Calculated properties

HfZrIn in P63/mmc, #194
functional: revTPSS
remark: doubtful: it includes the strain energy of another functional's geometry
formation energy from the elements: -0.2 eV/atom

β1-NiZn in P4/mmm, #123
functional: r²SCAN+DMFT at 600 K with a fixed double counting
percentage of magnetic-ion-derived states at the poorer edge of the DMFT gap E_g, reported as 0 if E_g is zero or set by a wide band: 0.00 %